monoclinic Na₂Sc₂USe₆ (C2/m) by r²SCAN+rVV10 shifted to the HSE06 gap → refractive index n for 589 nm light polarised normal to (001) 2.32, n (λ = 589 nm, E at 39° to b) 2.65, 589 nm refractive index along an indicatrix axis inclined at 39° to a 2.67
AgAl4 (R-3m), +1% uniaxial strain along [11-20] by HSE06 hybrid DFT → lowest ω_opt(Γ) (< 0 if imaginary) 72.76 cm^-1
monoclinic MnGaO₃ (C2/m) by HSE06 hybrid DFT → maximum on-site magnetic moment 3.35 μB, magnetization 0.00 T, energy change from FM to the most stable non-FM ordering -34 meV per magnetic atom
inverse perovskite Ba₃GeO (Pnma), strained +1.2% in shear between [001] and [100] by r2SCAN meta-GGA → average nearest-neighbor distance ⟨dNN⟩ 2.855 Å, minimum first-shell coordination distance d_min of O 2.729 Å, longest O–neighbour distance in the first coordination sphere 2.759 Å
SnGeSe2 (R3m) by HSE06 hybrid DFT → calculated energy gap 0.25 eV
monoclinic YSbF₈ (P2₁), non-spin-polarized by r²SCAN+rVV10 → mass per unit volume 3.68 g/cm3, atomization energy per atom 4.68 eV/atom
orthorhombic V₃CP (Cmcm) by r2SCAN meta-GGA → bulk modulus K 238 GPa
W3Be on amorphous HfO2 by r²SCAN with HSE06 band edges (remark: a learned potential made the glass; doubtful) → p-type SBH 4.108 eV